Simulation summary

At the PBEsol level, cubic LiSe2 in Pa-3 shows a cell volume V of 245.5 Å³ and a number of atoms in the cell of 12.
At the r2SCAN+rVV10 level, Al2AsSCl in Pmm2 shows a cell volume V of 129.5 Å³ and a number of atoms in the cell of 5.
According to PBE, tetragonal LiKO in I4/mmm has a cell volume V of 487.7 Å³, a number of atoms in the cell of 24 and a volume per atom of 20.32 Å³.
At the MACE-MPA-0 (machine-learned potential) level, ScSeS in P21 shows a cell volume V (Z = 2) of 126.4 Å³.
According to PBEsol, hexagonal ordered Sn0.5Ge0.5 in P6_3mc has a cell volume V of 113.8 Å³ and a number of atoms in the cell of 4.
According to HSE06, cubic ordered Mg0.25Zn0.75S in P-43m has a cell volume V of 164.9 Å³ and a number of atoms in the cell of 8.
According to r2SCAN+rVV10, GdPdZn in P-62m has a cell volume V of 176.0 Å³ and a number of formula units Z of 3.
According to r2SCAN, Ba2LaPaO6 in P21/c has a cell volume V of 357.2 Å³, a number of atoms in the cell of 20 and a volume per atom of 17.86 Å³.
According to PBEsol, hexagonal Mo9Ti5P7 in P-6 has a cell volume V of 301.6 Å³ and a number of atoms in the cell of 21.
At the r2SCAN level, hexagonal Zn3Cu2Y in P6/mmm shows a cell volume V of 93.84 Å³ and a number of atoms in the cell of 6.
At the LAK level, orthorhombic Bi2Ru in Pnnm shows a cell volume V (Z = 2) of 154.9 Å³.
At the SCAN level, trigonal AlBNP in P3m1 shows a cell volume V of 45.57 Å³, a number of atoms in the cell of 4 and a volume per atom of 11.39 Å³.
At the PET-MAD-S 1.6 (machine-learned potential) level, cubic Pt3ScB in Pm-3m shows a cell volume V (5 atoms) of 75.94 Å³.
According to PBE, α-caesium lead iodide in Pm-3m has a cell volume V (5 atoms) of 262.8 Å³.
According to HSE06, monoclinic WV2 in C2/m has a cell volume V (Z = 2) of 84.03 Å³.
At the HSE06 level, tetragonal ordered Cd0.5Mg0.5S in P4/mmm shows a cell volume V of 76.34 Å³, a number of atoms in the cell of 4 and a volume per atom of 19.09 Å³.